NbSI2 [P1] by r2SCAN+rVV10, an upper bound => polar well depth 3.2 meV per atom, barrier height ΔE for switching the polarization from +P to −P 23.9 meV per atom